[r²SCAN] Ba4PdTaO8(100) (Cmmm): surface formation energy = 0.79 J/m^2
[r²SCAN] Na2BaTa2O7 (I4/mmm): average volume per atom = 13.6 Å^3/atom